Computed values

* rhombohedral Ni2Sn3O8 (space group R-3m, rhombohedral), start: HSE06: spin-polarised G0W0@HSE06 (with r2SCAN+U's spin-orbit coupling added) QP band gap E_g (G0W0/HSE06, with SOC) 4.90 eV, exchange splitting of the conduction band minimum from G0W0 on top of HSE06 including spin-orbit coupling 0.00 eV, E(lowest empty d) − E_CBM (G₀W₀/HSE06 + SOC) 1.13 eV